DFT results

When monoclinic TiNa3F7 in Cm, #8 is calculated with r²SCAN shifted to the HSE06 gap, the RI (long-wavelength limit) is 1.47, the electronic contribution to the dielectric constant is 2.15, the index of refraction at 589 nm is 1.48, the birefringence in the long-wavelength limit is 0.015, the Δn(589 nm) is 0.017 and the νd is 52.

When the TiSi–Si (110) interface, with Sb segregation is calculated with r2SCAN, the interfacial energy σ is 1.30 J/m2.

When Rh2InSn in P4/mmm is calculated with r2SCAN, the nearest-neighbour Rh–In distance is 2.80 Å and the nearest-neighbour Rh–Sn distance is 2.80 Å.

We ran r2SCAN on monoclinic Co7Fe3 in C2/m, #12 and found that its heat of formation is -0.12 eV atom⁻¹.

We ran r²SCAN+rVV10 on a neutral Sn vacancy in Sr5Sn2As6 in Pbam (Sn-rich) (remark: ends as As on Sn's site beside a vacancy of As) and found that its change in total magnetic moment is 0.0 Bohr magnetons.

We ran r²SCAN+rVV10 with HSE06 band edges on a film of TiB (001) on MgAl2C2 (0001) (remark: this method failed a lab check: a barrier's change between two metals on one substrate) and found that its barrier height ΦBn is 1.28 eV and its barrier height ΦBp is 1.25 eV.

When Rb2Li2SeS in P4mm is calculated with r²SCAN+rVV10, the me* is 0.33 m0.

When orthorhombic NdLiGeO4 in Pbcn, #60 (temperature: 600 K) is calculated with r2SCAN, the frequency at 50% cumulative lattice thermal conductivity is 64 cm⁻¹ and the frequency at 90% cumulative lattice thermal conductivity is 199 cm⁻¹.

We ran r2SCAN on hexagonal CrAlLa3Te7 in P63, #173 and found that its heat of formation is -1.36 eV atom⁻¹.

When Na2LiOCl in P4/mmm is calculated with LDA (remark: doubtful), the directional harmonic mean hole mass ⟨1/mh*⟩⁻¹ is 2.612 m0.

When tetragonal TiPtSr2O6 in I4/m, #87 is calculated with r²SCAN with spin–orbit coupling (remark: The undoped crystal's own electrons and holes change the coefficient by 10 μV/K or more up to 10¹⁸ per cm³ at 900 K, and the second set's often at heavier doping and lower temperature too. Those values hang on the gap, and on giving electrons and holes the same relaxation time. r2SCAN usually makes a gap too narrow. HSE06 gives these bands a gap of 2.48 eV), the undoped thermopower S at 600 K with relaxation time inversely proportional to the DOS is -1060 uV/K and the undoped thermopower S at 900 K with relaxation time inversely proportional to the DOS is -727 uV/K.

We ran r2SCAN on monoclinic Cd4O9P2 in P21/c, #14 and found that its net spin moment is 0.00 μB/atom.

When Pd9AlIn2 in Immm (+2.4% biaxial strain in the (001) plane, other dimensions held) is calculated with PET-MAD-S 1.6 (machine-learned potential), the lowest optical-branch frequency at the BZ center (negative for an imaginary mode) is 58.82 cm⁻¹.

We ran r2SCAN on orthorhombic NbMg2N3 in Cmcm, #63 and found that its theoretical band-gap energy is 0.59 eV.

We ran the Wannier-Mott model (on r²SCAN's masses and permittivity) on orthorhombic SnCaSr in Pnma, #62 and found that its Eb (Wannier-Mott) is 0.013 eV and its exciton radius in the hydrogenic Wannier-Mott model is 42.4 Å.

We ran r²SCAN+rVV10 on monoclinic CmBrCl2 in Pm, #6 and found that its M_tot is 0.00 μB per formula unit.